Hf(HPO3)2 (space group P-3m1) | r²SCAN+rVV10 | theoretical density 4.18 g/cm^3 | signed distance to the hull of all other phases (positive above) -20 meV/atom | E_coh 5.59 eV/atom
LiTiO2 (space group I41/amd), with the lattice vectors of LiInO2 | PBEsol | net spin moment 0.24 μB/atom
1T-Li2NiO2 | r²SCAN+rVV10 | largest site-resolved magnetic moment 1.63 μB | spontaneous magnetization 0.00 T | E(lowest non-FM order) − E(FM) -1.4 meV per magnetic atom
HfZrNi2Sn2 (space group P-4m2) | PET-OMAD-S (machine-learned potential) | average volume per atom 18.5 Å3/atom